{"formula": "cubic Ti₇TaN₈", "sg": "Fm-3m, no. 225", "case": "neutral N vacancy, 24e site (0.25, 0, 0), under N-rich conditions", "xc": "r²SCAN", "E_f (unrelaxed) [eV]": 2.99, "ΔM_net [μ_B]": 0.0}
{"formula": "orthorhombic LaNiSi₂", "sg": "Cmcm, no. 63", "case": "neutral Si vacancy, 4c position, (x, y, z) = (0, 0.46, 0.25), silicon-rich environment", "xc": "r²SCAN", "E_f (unrelaxed) [eV]": 2.04, "ΔM_net [μ_B]": 0.0}
{"formula": "rhombohedral AgInS₂", "sg": "R-3m, no. 166", "case": "neutral S vacancy, S-rich chemical potentials", "xc": "r²SCAN", "E_f (unrelaxed) [eV]": 2.44, "ΔM_net [μ_B]": 0.0}
{"formula": "trigonal BaTa₂O₆", "sg": "P-31m, no. 162", "case": "neutral Ta vacancy, Ta-rich chemical potentials", "xc": "r²SCAN", "E_f (unrelaxed) [eV]": 18.78, "ΔM_net [μ_B]": 1}
{"formula": "Cr5B3", "sg": "I4/mcm", "case": "neutral Cr vacancy, site 4c at 0 0 0, Cr-rich", "xc": "r²SCAN", "E_f (unrelaxed) [eV]": 1.94}
{"formula": "Mo2S3", "sg": "P21/m", "case": "neutral S vacancy, site 2e at 0.97 0.25 0.66, S-rich", "xc": "r²SCAN", "E_f (unrelaxed) [eV]": 3.13}
{"formula": "stannite-type Cu₂HgSiTe₄", "case": "neutral Cu vacancy, Cu-rich chemical potentials", "xc": "r²SCAN+rVV10", "E_f (unrelaxed) [eV]": 0.30}
{"formula": "monoclinic Sc₂O₃", "case": "neutral Sc vacancy, Sc-rich chemical potentials, position 4i, (x, y, z) = (0.14, 0, 0.49)", "xc": "r²SCAN", "E_f (unrelaxed) [eV]": 15.07, "ΔM_net [μ_B]": 1}